DFT results

| Crystal | Symmetry | Case | Theory | Remark | Result |
|---|---|---|---|---|---|
| Sc3InS6 | C2/c, #15 | - | G₀W₀@r²SCAN (with r²SCAN's spin-orbit coupling added) | - | calculated spin-orbit-corrected G0W0 minimum direct gap 2.70 eV; calculated G0W0+SOC direct–fundamental gap difference 0.12 eV |
| RhSnIrO6 | P4_2nm, #102 | - | DFT-r2SCAN | - | avg. Bader charge (Rh) 1.59 e; avg. Bader charge (Sn) 2.60 e; avg. Bader charge (Ir) 1.99 e; avg. Bader charge (O) -1.03 e |
| SrYCuTe3 | Cmcm, #63 | - | r²SCAN+rVV10 | - | EFG Vzz (Sr) -2.44 ×10²¹ V/m²; (Vxx − Vyy)/Vzz at the Sr site 0.44; magnitude of CQ(Sr) 18.0 MHz; Sr NQR frequency ν_NQR (highest line) 2.96 MHz; EFG Vzz (Y) -0.73 ×10²¹ V/m²; (Vxx − Vyy)/Vzz at the Y site 0.63 |
| Ca3Mg7Ag2 | R-3m, #166 | - | DFT-r2SCAN | - | real dielectric function ε1(633 nm) -14; imaginary dielectric function ε2(633 nm) 5.5 |
| FeV4O12 | P1, #1 | - | r²SCAN+U | - | K0 46 GPa |
| ScTiN | Pnma, #62 | - | DFT-r2SCAN | - | ρλ product along the least favorable axis 176 ×10⁻¹⁶ Ω m² |
| NaDySe2 | R-3m | Dy on Na's site | r²SCAN+rVV10 with HSE06 band edges | further charges may be stable; 4f levels left out | (+2/+1) CTL above the VBM 2.46 eV; (+2/+1) CTL below the CBM 0.16 eV; (+1/0) CTL above the VBM 2.58 eV; (+1/0) CTL below the CBM 0.04 eV |
| KCd2InSe4 | I-42m, #121 | (001) in-plane biaxial strain of +2% | DFT-PBEsol | doubtful: it relaxed to a cell whose proportions differ from the given one's by over 8% | lowest zone-center optical phonon frequency (negative if imaginary) 34.01 cm⁻¹ |